DFT results

[r2SCAN meta-GGA] ordered In₀.₅Ga₀.₅F₂ [C2/m]: electron effective mass along [010] = 0.26 m_0, electron effective mass along a direction 7° from [100] = 0.96 m_0, electron effective mass at 7° from the normal to the ab plane = 2.1 m_0
[r2SCAN+U] NiSb₂F₈ [C2/c]: electron effective mass along a direction 9° from [100] = 14 m_0, electron effective mass at 9° from the normal to the ab plane = 20 m_0, electron effective mass along [010] = 39 m_0
[r2SCAN meta-GGA] Zn2GeSe4 [I-4]: me* (∥ ab) = 0.18 m_0, electron effective mass along c = 0.21 m_0
[r2SCAN meta-GGA] BaAg₂SiO₄ [I222]: conduction-band effective mass along a = 0.32 m_0, electron effective mass along [010] = 0.38 m_0, electron effective mass along c = 0.46 m_0
[r2SCAN meta-GGA] Mg₂GaSbN₄ [Pmn2₁]: conduction-band effective mass along a = 0.18 m_0, electron effective mass along c = 0.21 m_0, electron effective mass along [010] = 0.23 m_0
[r2SCAN+rVV10] K₂CuNbSe₄ [Fddd]: conduction-band effective mass along a = 0.94 m_0, electron effective mass along [010] = 1.4 m_0, electron effective mass along c = 12 m_0
[r2SCAN meta-GGA] cryolite-type Na3CuF6 [P21/c]: electron effective mass along [010] = 12 m_0, electron effective mass along a direction 10° from [100] = 20 m_0, electron effective mass at 10° from the normal to the ab plane = 29 m_0
[r2SCAN meta-GGA] Na3YIn2O6 [C2/m]: electron effective mass at 2° from the normal to the ab plane = 0.43 m_0, me* perpendicular to that axis = 0.33 m_0